First-principles data

Q: What does r2SCAN meta-GGA give for GaSi3C3N (Pm, No. 6) (at 600 K)?
A: The lattice thermal conductivity κL of an individual 100 nm crystallite along the a axis is 19 W/(m K), the phonon thermal conductivity in the b direction inside one 100 nm grain is 37 W/(m K) and the κL along c in a single 100 nm grain is 20 W/(m K).

Q: What does r2SCAN+rVV10 give for a vertical MoO3/HfSeS heterostructure of monolayers (remark: unreliable, as it has next to no gap)?
A: The interlayer binding energy is 10.1 meV/Å^2, the d_int is 2.96 angstrom and the interfacial dipole shift is 0.914 eV.

Task: estimate the r2SCAN+rVV10 result for CsLiZn2Cl6 (C2/c, No. 15).
Answer: average Bader volume of Cs 36.8 Å³, average Bader volume of Li 3.7 Å³, average Bader volume of Zn 12.7 Å³ and average Bader volume of Cl 33.0 Å³

Q: What does HSE06 hybrid DFT give for Lu on Ta's site in amorphous Ta2O5 (mean over sites) (remark: this method missed its lab check; a learned potential made the glass; only 2 of 6 sites gave a value)?
A: The unrelaxed charge transition level from E_VBM, -1 → 0 in the -1 geometry is -0.01 eV and the Ec − E_vert(-1→0) is 4.87 eV.